First-principles data

Formula & Space group & Theory & Volume [Å³/atom] \\
\hline
CoSnF4 & Pna21 & r2SCAN+U+rVV10 & 13.3 \\